Computed values

γ-gallium(II) selenide [R3m, rhombohedral] by PET-OMAD-S+D3(BJ) (machine-learned potential) -> conventional cell volume (hexagonal axes, 12 atoms) 274.3 Å³
cubic Cu₇Pb [Fm3̄m, cubic] by vdW-DF2 -> conventional cell volume 483.3 Å³, number of atoms in the cell 32, volume per atom 15.10 Å³